First-principles data

crystal  symmetry  system  method  remark  result
NaSmSe2  R-3m  N on Se's site  r2SCAN+rVV10 with HSE06 band edges  4f levels left out  acceptor ionization energy (0/−) 0.38 eV; E_CBM - E(0/−) 2.17 eV
Ba1 Cu1 Np1 Se3  P2_1/m, monoclinic  -  r2SCAN+rVV10  -  fully spin-polarised energy range at the top of the valence band 1.05 eV; E_CBM(opposite spin) − E_CBM 0.33 eV